r2SCAN predicts that Sc2GaBi (Cmcm) has a plasma energy of 2.30 eV, a √⟨v_F²⟩ of 3.34 ×10⁵ m/s, a ρ·λ of 33.9 ×10⁻¹⁶ Ω m², an ωp,min of 1.55 eV, a largest principal value of ωp of 2.64 eV and a ρ0λ along the best axis of 26.8 ×10⁻¹⁶ Ω m².
r2SCAN predicts that Pa2BeB10 (Pbam) has a plasma energy of 3.33 eV, a √⟨v_F²⟩ of 2.84 ×10⁵ m/s, a ρ·λ of 14.0 ×10⁻¹⁶ Ω m², an ωp,min of 3.10 eV, a largest principal value of ωp of 3.70 eV and a ρ0λ along the best axis of 12.1 ×10⁻¹⁶ Ω m².
r2SCAN gives CoNiZnGe (F-43m) a plasma energy of 6.15 eV, a √⟨v_F²⟩ of 8.12 ×10⁵ m/s, a ρ·λ of 10.9 ×10⁻¹⁶ Ω m² and a spin polarization P of the electric current of 60 %.
r2SCAN gives CaAg2In3 (Immm) a plasma energy of 4.90 eV, a √⟨v_F²⟩ of 7.38 ×10⁵ m/s, a ρ·λ of 16.2 ×10⁻¹⁶ Ω m², an ωp,min of 4.07 eV, a largest principal value of ωp of 5.95 eV and a ρ0λ along the best axis of 11.4 ×10⁻¹⁶ Ω m².
r2SCAN predicts that Hf2Ti3Fe2 (C2/m) has a plasma energy of 2.40 eV, a √⟨v_F²⟩ of 1.97 ×10⁵ m/s, a ρ·λ of 18.7 ×10⁻¹⁶ Ω m², an ωp,min of 1.68 eV, a largest principal value of ωp of 3.34 eV and a ρ0λ along the best axis of 10.5 ×10⁻¹⁶ Ω m².
r2SCAN gives LaCuZnIn (F-43m) a plasma energy of 5.63 eV, a √⟨v_F²⟩ of 8.35 ×10⁵ m/s and a ρ·λ of 13.0 ×10⁻¹⁶ Ω m².
r2SCAN predicts that LaPtAu11 (C2/m) has a plasma energy of 4.38 eV, a √⟨v_F²⟩ of 7.01 ×10⁵ m/s, a ρ·λ of 19.2 ×10⁻¹⁶ Ω m², an ωp,min of 3.18 eV, a largest principal value of ωp of 4.91 eV and a ρ0λ along the best axis of 15.6 ×10⁻¹⁶ Ω m².
r2SCAN gives BaMgAg2 (Pmmn) a plasma energy of 4.14 eV, a √⟨v_F²⟩ of 5.83 ×10⁵ m/s, a ρ·λ of 18.2 ×10⁻¹⁶ Ω m², an ωp,min of 2.13 eV, a largest principal value of ωp of 5.07 eV and a ρ0λ along the best axis of 12.8 ×10⁻¹⁶ Ω m².
r2SCAN predicts that Y2Au4Zn3In (P-4m2) has a plasma energy of 5.60 eV, a √⟨v_F²⟩ of 7.08 ×10⁵ m/s, a ρ·λ of 11.5 ×10⁻¹⁶ Ω m², an ωp,min of 4.30 eV, a largest principal value of ωp of 6.14 eV and a ρ0λ along the best axis of 9.63 ×10⁻¹⁶ Ω m².
r²SCAN+rVV10 predicts that Rb2CuAmCl6 (C2/m) has a plasma energy of 0.70 eV, a √⟨v_F²⟩ of 1.14 ×10⁵ m/s, a ρ·λ of 138 ×10⁻¹⁶ Ω m², an ωp,min of 0.23 eV, a largest principal value of ωp of 0.86 eV and a ρ0λ along the best axis of 93.7 ×10⁻¹⁶ Ω m².
r2SCAN gives Ni7SnSb2 (I4/mmm) a plasma energy of 3.62 eV, a √⟨v_F²⟩ of 4.90 ×10⁵ m/s, a ρ·λ of 19.6 ×10⁻¹⁶ Ω m², an ωp,min of 3.37 eV, a largest principal value of ωp of 4.08 eV and a ρ0λ along the best axis of 16.0 ×10⁻¹⁶ Ω m².
r²SCAN+rVV10 gives La5Sn2OSe (P4/mmm) a plasma energy of 2.29 eV, a √⟨v_F²⟩ of 3.11 ×10⁵ m/s, a ρ·λ of 32.1 ×10⁻¹⁶ Ω m², an ωp,min of 1.48 eV, a largest principal value of ωp of 2.60 eV and a ρ0λ along the best axis of 26.7 ×10⁻¹⁶ Ω m².